r2SCAN meta-GGA gives AcCu₂Al₃ (space group P6/mmm, No. 191) a cell volume V (Z = 1) of 111.2 Å³ and a volume per atom of 18.53 Å³. vdW-DF-C09 gives LiH₂N (space group I4̄, No. 82) a cell volume V (32 atoms) of 249.7 Å³. r2SCAN meta-GGA gives B2 CoGa (space group Pm-3m) a cell volume V (Z = 1) of 23.00 Å³. GGA-PBEsol gives LaRuCuB₂ (space group I4̄m2, No. 119) a cell volume V of 141.9 Å³ and a number of formula units Z of 2. HSEsol gives InAs3Te6 (space group Cm) a cell volume V (20 atoms) of 572.4 Å³. vdW-DF2 predicts that GaAl3As4 (space group Pmm2) has a cell volume V of 200.7 Å³ and a number of formula units Z of 1. r2SCAN+rVV10 gives Al₂B₄N₅P (space group Cm, No. 8) a cell volume V (24 atoms) of 287.6 Å³. GGA-PBEsol predicts that AgY3S3TeSe (space group P-6) has a cell volume V (9 atoms) of 325.3 Å³. r2SCAN meta-GGA predicts that ScZn₄Al (space group C2/m, No. 12) has a cell volume V (Z = 2) of 190.0 Å³. GGA-PBE gives KMn₄Sn₂ (space group I4/mcm, No. 140) a cell volume V of 559.4 Å³ and a number of formula units Z of 4. GGA-PBEsol predicts that HfZrTi₂S₈ (space group C222, No. 21) has a cell volume V of 501.7 Å³ and a number of formula units Z of 2. GGA-PBEsol predicts that UPd₂Al₃ (space group P6/mmm, No. 191) (remark: not the ground state) has a cell volume V of 102.4 Å³ and a number of atoms in the cell of 6. GGA-PBE gives BiClF₂ (space group P4/mmm, No. 123) a cell volume V (Z = 1) of 115.3 Å³. DFT-LDA gives CrNbSe₄ (space group Cmmm, No. 65) a cell volume V (Z = 2) of 255.7 Å³ and a volume per atom of 21.31 Å³. r2SCAN meta-GGA gives Sc₄RuAg (space group P4/mmm, No. 123) a cell volume V (6 atoms) of 123.1 Å³. HSE06+D3 predicts that CH₆F₆N₃As (space group R3̄m, No. 166) has a cell volume V (hexagonal axes) of 990.4 Å³ and a number of atoms in the cell of 102. optB88-vdW predicts that NaYbP₂S₆ (space group P1̄, No. 2) has a cell volume V of 446.8 Å³ and a number of formula units Z of 2. r2SCAN meta-GGA predicts that Sm₂ScCoNiSi₃ (space group Cmc2₁, No. 36) has a cell volume V (32 atoms) of 585.3 Å³. DFT-LDA predicts that InGa₄N₄Sb (space group R3m, No. 160) has a cell volume V (hexagonal axes) of 433.7 Å³ and a number of formula units Z of 3. r2SCAN+rVV10 predicts that MoSn₄S₈Se₂ (space group P3m1, No. 156) has a cell volume V of 339.0 Å³, a number of atoms in the cell of 15 and a volume per atom of 22.60 Å³. r2SCAN meta-GGA predicts that YAu9 (space group C2/m) has a cell volume V (Z = 2) of 368.4 Å³. GAM predicts that CdAl₇ (space group Fm3̄m, No. 225) has a cell volume V of 521.6 Å³ and a number of atoms in the cell of 32. GGA-PBEsol predicts that Y₃Mg₂Al (space group P4/mmm, No. 123) has a cell volume V of 151.2 Å³ and a number of formula units Z of 1. r2SCAN meta-GGA predicts that Hf₅Ga₃ (space group P6₃/mcm, No. 193) has a cell volume V of 310.0 Å³ and a number of formula units Z of 2. GGA-PBEsol gives GaN a cell volume V of 45.51 Å³ and a number of atoms in the cell of 4. r2SCAN+U predicts that Fe₂W₃O₁₂ (space group Pbcn, No. 60) has a cell volume V of 1142 Å³ and a number of atoms in the cell of 68. TM predicts that PtPd (space group P6̄m2, No. 187) has a cell volume V of 29.84 Å³ and a number of formula units Z of 1. r2SCAN+rVV10 gives Cd5Si2As6 (space group P212121) a cell volume V of 1261 Å³ and a number of formula units Z of 4. DFT-LDA gives VWRh6 (space group P4/mmm) a cell volume V of 107.1 Å³ and a number of formula units Z of 1. HSE06 hybrid DFT predicts that InGaAl2B2Sb6 (space group Cm) has a cell volume V (24 atoms) of 630.4 Å³. DFT-LDA gives Ti2O3 (space group R-3c) a cell volume V (hexagonal axes) of 297.0 Å³ and a number of atoms in the cell of 30. r2SCAN meta-GGA predicts that Nb₆VCr (space group I4/mmm, No. 139) has a cell volume V of 270.2 Å³ and a number of formula units Z of 2.